Computed values

r²SCAN+rVV10 run on Ti₂AlC(0001)/GaP(110) interface finished: shortest interfacial contact distance = 2.43 Å, interface dipole = 0.20 eV
r²SCAN+rVV10 run on Tl3ScSb2Te6 (C2/m) finished: mean Tl Bader volume = 31.6 Å³, mean Sc Bader volume = 12.3 Å³, mean Sb Bader volume = 25.1 Å³, mean Te Bader volume = 39.2 Å³
DFT-r2SCAN run on LaRh2Al2 (I4/mmm) finished: plasma frequency ωp = 4.86 eV, vF,rms = 5.77 ×10⁵ m/s, ρλ = 12.5 ×10⁻¹⁶ Ω m², smallest principal plasma frequency = 4.09 eV, largest principal plasma frequency = 5.21 eV, resistivity–mean free path product along the best axis = 10.8 ×10⁻¹⁶ Ω m²
DFT-r2SCAN run on Ba2Sr2P2O (I4/mmm) finished: directionally averaged hole effective mass (harmonic mean) = 0.358 m₀
DFT-r2SCAN run on YPtP (P-6m2) finished: G = 53.6 GPa, E-modulus = 142 GPa, Poisson ratio (ν) = 0.33, calculated density = 9.16 g/cm^3, inverse volume compressibility = 130 GPa, A^U = 0.29
r²SCAN with HSE06 band edges run on chalcopyrite CuBSe2 (I-42d), interstitial B (remark: further charges may be stable) finished: N_unpaired (q = -1) = 0.00, N_unpaired (q = -2) = 1, N_unpaired (q = -3) = 0.00
DFT-PBEsol run on Ti2Se (Pnnm) finished: calculated density = 6.14 g/cm^3, energy relative to competing phases = -32 meV atom⁻¹, electronic DOS g(EF) = 0.71 per eV per atom
DFT-PBEsol run on HgIn2SeTe3 (P1) finished: average electron effective mass = 0.06 m₀
DFT-r2SCAN run on ordered Fe₃Ge₀.₅Si₀.₅ (P4/mmm), (101) face, top layer a half-occupied layer of Fe, then 2 Fe and GeSi finished: site-projected magnetic moment of the outermost Fe atoms = 2.88 μ_B
DFT-r2SCAN run on La₃Mg₂Ag (P4/mmm) finished: La 5d projected DOS at the Fermi level (states/eV per La atom) = 1.21, La 4f projected DOS at the Fermi level (states/eV per La atom) = 0.10, Ag 4d projected DOS at the Fermi level (states/eV per Ag atom) = 0.072
r²SCAN+U run on FeSb₃(PO₄)₄ (Pm) finished: absolute value of the spin moment μS at the Fe site (SOC included) = 3.91 μ_B
DFT-r2SCAN run on YV₂Ga₄ (I4/mmm) finished: Y 4d projected DOS at the Fermi level (states/eV per Y atom) = 0.91, V 3d projected DOS at the Fermi level (states/eV per V atom) = 0.78, Ga 4s projected DOS at the Fermi level (states/eV per Ga atom) = 0.025, Ga 4p projected DOS at the Fermi level (states/eV per Ga atom) = 0.21
DFT-r2SCAN run on Ti₄S₅O (C2) finished: computed bandgap = 0.00 eV
DFT-r2SCAN run on CoGa₂S₄ (I-42m) finished: volume per atom = 20.6 Å³/atom
DFT-r2SCAN run on La₃Ni₄Al₄ (I-43m) finished: real part ε1 of the complex permittivity for 633 nm light = 0.03, optical dielectric constant (imaginary part, 633 nm) = 21
DFT-r2SCAN run on La2Pd2Si (Immm) finished: stiffness coefficient c44 = 16.6 GPa, stiffness coefficient c55 = 23.1 GPa, stiffness coefficient c66 = 36.5 GPa
DFT-r2SCAN run on LaFeSn₃ (I4mm) finished: absorptive part ε2 of the interband dielectric function averaged from 800 to 2500 nm = 33
r²SCAN+rVV10 with HSE06 band edges run on R-3m SrSn2As2(0001) on Pca21 ZrO2(100) (remark: this method failed a lab check: a barrier's change between two metals on one substrate) finished: Schottky barrier Φn = 1.36 eV, Schottky barrier Φp = 4.14 eV
DFT-r2SCAN run on Y₂ThSi₄ (Immm) finished: optical reflectivity R at 450 nm = 39 %, optical reflectivity R at 550 nm = 51 %, optical reflectivity R at 633 nm = 56 %, optical reflectivity R at 650 nm = 57 %
r²SCAN+rVV10 run on amorphous Y79Al16La5 oxide (remark: a learned potential made the glass) finished: mass density (ρ) = 4.97 g/cm^3
DFT-r2SCAN run on Li₂MgTc₂O₆ (P2₁) finished: B0 = 96 GPa
r²SCAN with HSE06 band edges run on ErMoO₄Cl (C2/m), chlorine vacancy (VCl) (remark: further charges may be stable; 4f levels left out) finished: (+/0) defect level above the top of the valence band = 2.45 eV, (+/0) defect level below the bottom of the conduction band = 1.30 eV
DFT-HSE06 run on Ba₃Mn₂V₄O₁₄F₂ (C2/m) finished: electronic contribution to the dielectric constant = 3.44, refr. index = 1.85, optical birefringence = 0.123, sub-bandgap reflectance = 0.090, high-frequency polarizability α∞ = 39.1 Å³ per formula unit
r²SCAN + spin-orbit coupling run on pentahydroborite (CaB₂O(OH)₆·2H₂O), hole carriers (remark: The holes are so heavy that they may hop rather than move in bands, which the calculation assumes) finished: maximum S²σ/τ at 300 K = 3.2 ×10¹⁰ W/(m K² s), maximum S²σ/τ at 600 K = 3.6 ×10¹⁰ W/(m K² s), maximum S²σ/τ at 900 K = 4.2 ×10¹⁰ W/(m K² s)
DFT-r2SCAN run on ordered CdS₀.₅Te₀.₅ (R3m), R3m chemical order, 12% hetero-pairs finished: volume per atom = 30.1 Å³/atom
DFT-PBEsol run on ordered InP₀.₂₅As₀.₇₅ (P-4m2) finished: elastic constant C44 = 35.95 GPa, Voigt-Reuss-Hill Poisson ratio ν_VRH = 0.298, empirical Vickers hardness estimate = 4.085 GPa, longitudinal sound velocity vl (polycrystalline) = 4.179 km s⁻¹, S-wave velocity of the polycrystalline material = 2.240 km s⁻¹, Debye temperature ΘD from the average sound velocity = 246.7 K
PBEsol+DMFT run on Sc₅Co₄Sn (P4/mmm), (110) face, film thickness 4.3 Å finished: largest paramagnetic-state d-shell local moment at long times = 0.348 μ_B, highest instantaneous on-site magnetic moment of the d electrons = 1.439 μ_B, mass enhancement m*/m = 1.297
GW (G0W0 from r²SCAN) run on CaMn(SeO₄)₂ (I-4m2) finished: computed bandgap = 5.98 eV
DFT-r2SCAN run on Ce₂Co₄GeP₃ (P-4m2) finished: D(EF) = 0.52 per eV per atom
DFT-r2SCAN run on Tb₄FeGa₆Ge₆ (Im-3m) finished: stiffness coefficient c11 = 126 GPa, stiffness coefficient c12 = 61.1 GPa, stiffness coefficient c44 = 45.6 GPa
r²SCAN+U shifted to the HSE06 gap run on MnZrO4 (P2/c) finished: lowest photon energy with direct absorption coefficient α_dir ≥ 1 μm⁻¹ = 3.44 eV, computed onset energy in excess of the band gap Eg = 0.33 eV, lowest photon energy with direct absorption coefficient α_dir ≥ 10 μm⁻¹ = 3.76 eV, direct optical absorption coefficient α at λ = 589 nm = 0.00 per μm, ideal solar cell efficiency η (thickness L = 0.5 μm, direct absorption) = 1.5 %
DFT-r2SCAN run on InPbSb (P6₃mc), ε_biax = +3% in the (0001) plane (remark: doubtful) finished: N(E) within ~0.2 eV of EF = 0.376 states/eV per atom